Compound  Space group  Method  Permittivity at 633 nm (ε1)  Permittivity at 633 nm (ε2)
LaMgSi2  I41/amd  r²SCAN  3.5  21